Calculated properties

Compound; Space group; Theory; Result
Hf₂CoNi intermetallic; Amm2; r2SCAN; magnitude of the Co spin magnetic moment with spin-orbit coupling 0.75 μB
SrSnVF₆ (strontium tin vanadium fluoride); P-31c; r²SCAN+U; "magnitude of the V spin magnetic moment with spin-orbit coupling 2.28 μB; net spin moment with SOC 3.00 μB per formula unit"
Fe3RhIr2; Cmmm; r2SCAN; magnitude of the Fe spin magnetic moment with spin-orbit coupling 3.37 μB
EuIrGa2; Cmcm; r2SCAN; "magnitude of the Eu spin magnetic moment with spin-orbit coupling 6.66 μB; net spin moment with SOC 6.85 μB per formula unit"